Formula & Method & Remark & Result \\
\hline
CH/BiBrTe van der Waals heterostructure & r2SCAN+rVV10 with HSE06 band edges & this method failed a lab check: barrier for holes & valence band discontinuity ΔE$_v$ (positive if higher in BiBrTe) -0.516 eV \\
WSeTe/CdPSe$_3$ van der Waals heterostructure & r2SCAN+rVV10 with HSE06 band edges & this method failed a lab check: barrier for holes & valence band discontinuity ΔE$_v$ (positive if higher in CdPSe$_3$) -1.571 eV \\
GaGeTe/WSeTe van der Waals heterostructure & r2SCAN+rVV10 with HSE06 band edges & this method failed a lab check: barrier for holes & valence band discontinuity ΔE$_v$ (positive if higher in WSeTe) 0.635 eV \\
PbI2 on PtSe2 & r2SCAN+rVV10 with HSE06 band edges & this method failed a lab check: barrier for holes & valence band discontinuity ΔE$_v$ (positive if higher in PtSe$_2$) 0.972 eV \\
MoTeS/HfS$_2$ van der Waals heterostructure & r2SCAN+rVV10 with HSE06 band edges & this method failed a lab check: barrier for holes & valence band discontinuity ΔE$_v$ (positive if higher in HfS$_2$) -0.629 eV \\
SnSe on MoS2 & r2SCAN+rVV10 with HSE06 band edges & this method failed a lab check: barrier for holes & valence band discontinuity ΔE$_v$ (positive if higher in MoS$_2$) -1.37 eV \\
SnS/ZnPS$_3$ van der Waals heterostructure & r2SCAN+rVV10 with HSE06 band edges & this method failed a lab check: barrier for holes & valence band discontinuity ΔE$_v$ (positive if higher in ZnPS$_3$) -1.70 eV \\
PdSe$_2$/WTe$_2$ van der Waals heterostructure & r2SCAN+rVV10 with HSE06 band edges & this method failed a lab check: barrier for holes & valence band discontinuity ΔE$_v$ (positive if higher in WTe$_2$) 1.14 eV \\
ZrSeS/Mo$_{0.25}$W$_{0.75}$Se$_2$ van der Waals heterostructure & r2SCAN+rVV10 with HSE06 band edges & this method failed a lab check: barrier for holes & valence band discontinuity ΔE$_v$ (positive if higher in Mo$_{0.25}$W$_{0.75}$Se$_2$) 0.851 eV \\